[r²SCAN+U and HSE06] CaLaCrTiO6 (Pc, #7): stiffness matrix element C44 = 110 GPa, stiffness matrix element C55 = 104 GPa, stiffness matrix element C66 = 106 GPa, stiffness matrix element C15 = 2.4 GPa, stiffness matrix element C25 = 3.6 GPa, stiffness matrix element C35 = -6.1 GPa
[r²SCAN+rVV10] Cs5NpSe6 (C2/m): calculated band gap = 0.00 eV